Rb3TmNb2O8 [P-3m1] by r²SCAN => electron mass (in the ab plane) 0.92 m_e, electron mass (along c) 2.1 m_e
SnV3O9 [Cc] by r2SCAN+U => electron mass (along b) 1.2 m_e, electron mass (at 11° from the normal to the ab plane) 1.3 m_e, electron mass (at 11° from a) 3.5 m_e
Cu2MgRh4S8 [R-3m] by r²SCAN => electron mass (in the ab plane) 0.63 m_e, electron mass (along c) 0.57 m_e
CsCuPdF5 [Imma] by r²SCAN => electron mass (along c) 7.5 m_e, electron mass (along b) 16 m_e, electron mass (along a) 22 m_e
Na2Mo2O5(SeO3)2 [C2/c] by r²SCAN => electron mass (at 4° from the normal to the bc plane) 6.4 m_e, electron mass (along b) 31 m_e, electron mass (at 4° from c) 36 m_e
K4GaBr7 [C2] by r2SCAN+rVV10 => electron mass (at 3° from a) 0.84 m_e, electron mass (at 3° from the normal to the ab plane) 1.5 m_e, electron mass (along b) 1.8 m_e
Sr8As5H [I-4] by r2SCAN+rVV10 => electron mass (in the ab plane) 2.4 m_e, electron mass (along c) 1.4 m_e
Na5US5 [C2/m] by r²SCAN => electron mass (along b) 3.6 m_e, electron mass (at 24° from [101]) 27 m_e
Li4PtRuO6 [C2] by r²SCAN => electron mass (along a) 3.3 m_e, electron mass (along b) 12 m_e
Rb3AgMg2Cl8 [P-3m1] by r2SCAN+rVV10 => electron mass (in the ab plane) 0.45 m_e, electron mass (along c) 0.49 m_e
La2CuScTe5 [Cmc2_1] by r2SCAN+rVV10 => electron mass (along a) 0.40 m_e, electron mass (along c) 0.64 m_e, electron mass (along b) 0.90 m_e
LiCrGe2O6 [P2_1/c] by r2SCAN+U => electron mass (at 11° from the normal to the bc plane) 2.0 m_e, electron mass (along b) 2.9 m_e, electron mass (at 11° from c) 5.2 m_e
Cu5Zn4Te3O18 [C2/c] by r²SCAN => electron mass (along b) 7.3 m_e, electron mass (at 18° from a) 44 m_e
PbSmInBr6 [P-31c] by r2SCAN+rVV10 => electron mass (in the ab plane) 2.5 m_e, electron mass (along c) 1.4 m_e
CeTaV2O6 [R3] by r2SCAN+U => electron mass (in the ab plane) 6.0 m_e, electron mass (along c) 4.0 m_e
K2BaZn2O4 [C2/m] by r²SCAN => electron mass (at 20° from [101]) 0.33 m_e, electron mass (along b) 0.51 m_e, electron mass (along [10−1]) 0.53 m_e